Computed values

Formula  Symmetry  Functional  Remark  Result
V2FeS4  C2/m  BLYP  doubtful  volume of the conventional unit cell 234.1 Å³; number of atoms in the cell 14
Mg2Cu2S3Se  P3m1, no. 156  DFT-PBEsol  -  volume of the conventional unit cell 163.5 Å³; number of formula units Z 1
HfSn3S8  R-3m  DFT-r2SCAN  -  volume of the conventional unit cell (hexagonal axes) 851.3 Å³; number of atoms in the cell 36
Mo5Ag  P2/m, no. 10  DFT-PBEsol  -  volume of the conventional unit cell (6 atoms) 93.30 Å³
Ti20S21  Pmm2, no. 25  r2SCAN+D3  -  volume of the conventional unit cell (Z = 1) 606.4 Å³
SrNd2O4  Cmcm, no. 63  DFT-PBEsol  -  volume of the conventional unit cell (28 atoms) 455.6 Å³; volume per atom 16.27 Å³
Ti3Mn  Pm-3m, no. 221  SevenNet-0 (machine-learned potential)  -  volume of the conventional unit cell (Z = 1) 61.23 Å³; volume per atom 15.31 Å³
CeGdO2S  P3m1, no. 156  DFT-r2SCAN  -  volume of the conventional unit cell 90.45 Å³; number of formula units Z 1
Li3AcAs2  P-3m1, no. 164  SevenNet-l3i5 (machine-learned potential)  -  volume of the conventional unit cell 123.8 Å³; number of formula units Z 1
VO  Pmmn, no. 59  r2SCAN+U  -  volume of the conventional unit cell (Z = 2) 40.04 Å³; volume per atom 10.01 Å³
Na2EuIn4  Cmcm, no. 63  PBE+U  -  volume of the conventional unit cell 839.2 Å³; number of formula units Z 4
Zr2NbN3  Immm, no. 71  DFT-PBE  -  volume of the conventional unit cell (Z = 2) 139.9 Å³; volume per atom 11.66 Å³
Ta2NbC3  P-6m2, no. 187  DFT-r2SCAN  -  volume of the conventional unit cell 157.5 Å³; number of atoms in the cell 12
BaMg4  I4/mmm, no. 139  PET-OMat-S (machine-learned potential)  -  volume of the conventional unit cell 319.4 Å³; number of formula units Z 2; volume per atom 31.94 Å³
cubic V3Si  -  DFT-PBEsol  -  volume of the conventional unit cell 101.4 Å³; number of atoms in the cell 8
Pb3CdS4  P-43m, no. 215  DFT (LDA)  -  volume of the conventional unit cell 247.9 Å³; number of atoms in the cell 8
TeS2  P-3m1, no. 164  HSE06+D3(BJ)  -  volume of the conventional unit cell 68.48 Å³; number of atoms in the cell 3
I4BrCl  P1  HSE06+D3(BJ)  -  volume of the conventional unit cell (Z = 2) 463.2 Å³
ordered Sc0.75Al0.25N  I4/mmm, no. 139  DFT-PBEsol  -  volume of the conventional unit cell (16 atoms) 168.6 Å³
Y3RuZn2  P4/mmm  DFT-r2SCAN  -  volume of the conventional unit cell 129.7 Å³; number of atoms in the cell 6; volume per atom 21.61 Å³
BaGa5  P6/mmm, no. 191  DFT (LDA)  -  volume of the conventional unit cell 127.1 Å³; number of formula units Z 1; volume per atom 21.18 Å³
Cu3Ag  P4/nmm, no. 129  DFT-r2SCAN  -  volume of the conventional unit cell (8 atoms) 103.4 Å³
SrZr3O6  R32, no. 155  DFT-PBEsol  -  volume of the conventional unit cell (hexagonal axes, 30 atoms) 390.7 Å³
Nb3Mo  Immm, no. 71  OFR2  -  volume of the conventional unit cell (8 atoms) 136.3 Å³